Simulation summary

formula; space group; system; method; result
Cu₆MnTaSe₈; F4̄3m, no. 216; -; HSE06 hybrid DFT; atomic volume 23 Å^3/atom
ε-Au₃In; -; -; r2SCAN meta-GGA; magnetic moment per atom 0.0 μB/atom
NaAuSe; P6₃/mmc, no. 194; at the lattice parameters of NaAuTe; DFT-LDA; K0 23 GPa
PaPt₅; F4̄3m, no. 216; -; r2SCAN meta-GGA; "Pa 6d projected DOS at the Fermi level (states/eV per Pa atom) 0.15; Pa 5f projected DOS at the Fermi level (states/eV per Pa atom) 0.56; Pt 5d projected DOS at the Fermi level (states/eV per Pt atom) 0.26"
chalcopyrite BeGeAs₂(211); -; -; r2SCAN meta-GGA; surface energy γ 1.0 J/m2
boralsilite (Al₁₆Si₂B₆O₃₇); -; -; r2SCAN meta-GGA; "energy above the convex hull 0.0 meV atom⁻¹; cohesive energy 6.55 eV/atom; D_calc 3.07 g/cm^3"
TlCr(PO₄)₂; R3̄, no. 148; -; HSE06 hybrid DFT; theoretical band gap Eg 0.0 eV
HgInPSe; R3m, no. 160; -; r²SCAN+rVV10; "D_calc 6.54 g/cm^3; signed distance to the hull of all other phases (positive above) 29 meV atom⁻¹; cohesive energy 2.72 eV/atom"
Nb₂Ni₃Co; R3̄m, no. 166; -; DFT (PBEsol); lowest ω_opt(Γ) (< 0 if imaginary) -38.76 cm-1
Zn3Al2Se6; R3; -; r2SCAN meta-GGA; ΔHf -0.9 eV/atom
Ta5SnB2; I4/mcm; -; r2SCAN meta-GGA; "volume-specific absorption cross-section σ_abs/V of a small sphere in H₂O (400–700 nm) 14 μm²/μm³; volume-specific absorption cross-section σ_abs/V of a small sphere in H₂O (700–1350 nm) 4.3 μm²/μm³"
V₄SiAs₂; I4/mcm, no. 140; -; r²SCAN with spin–orbit coupling; "magnetocrystalline anisotropy energy per unit volume -0.39 MJ/m³; magnetocrystalline anisotropy energy -0.063 meV per magnetic atom"